ZnAg₂La [R-3m] / rev-vdW-DF2 / unit cell volume (hexagonal axes) 268.2 Å³ / number of atoms in the cell 12 / volume per atom 22.35 Å³
YPdP [P63/mmc] / r2SCAN / unit cell volume 112.7 Å³ / number of atoms in the cell 6 / volume per atom 18.79 Å³
NpB₆O₁₂ [C2/c] / r²SCAN+rVV10 / unit cell volume 842.8 Å³ / number of atoms in the cell 76 / volume per atom 11.09 Å³
Pt₂Ti₂S₆TeSe [P1] / r²SCAN+D3(BJ)-ATM / unit cell volume (12 atoms) 246.6 Å³
Pb3SSeTe [I4mm] / SevenNet-l3i5 (machine-learned potential) / unit cell volume 376.3 Å³ / number of atoms in the cell 12
Ir3Ge7-type molybdenum antimonide / OFR2 / unit cell volume 875.2 Å³ / number of formula units Z 4
ZrHf₅C₂ [C2/m] / PBEsol / unit cell volume (16 atoms) 286.3 Å³
CdPdMn₂Sb₂ [Pm] / vdW-DF2 (remark: doubtful: the cells may differ in a second way, such as a distortion that only some of them made, so their differences needn't come from the stated change) / unit cell volume (Z = 2) 286.3 Å³ / volume per atom 23.85 Å³
Al₄CuGdGe₂ [C2/m] / MACE-MPA-0 (machine-learned potential) / unit cell volume 307.8 Å³ / number of formula units Z 2
NiCo₃Zr₂ [R-3m] / BEEF-vdW / unit cell volume (hexagonal axes, Z = 3) 249.7 Å³
Al₂Hg₃CdAg₂S₈ [C2] / PET-OMat-S (machine-learned potential) / unit cell volume 779.6 Å³ / number of formula units Z 2
SrPt2As2 [I4/mmm] / r2SCAN / unit cell volume (10 atoms) 205.8 Å³
MnZnO₃ [R-3] / GAM / unit cell volume (hexagonal axes, Z = 6) 315.3 Å³ / volume per atom 10.51 Å³
VCr₂MnTe₆ [R3] / r²SCAN+rVV10 / unit cell volume (hexagonal axes, 30 atoms) 762.0 Å³ / volume per atom 25.40 Å³
OsCdBr₆ [R-3] / r2SCAN / unit cell volume (hexagonal axes, Z = 3) 648.3 Å³
BaBeB2O5 [P21] / r2SCAN / unit cell volume (18 atoms) 204.7 Å³